Calculations on BaCaTaNbO6 (F-43m) (on the lattice of BaSrTaNbO6) with PBEsol+DMFT yield a coefficient of the T-linear term in the electronic heat capacity of 8.72 mJ/(mol K²).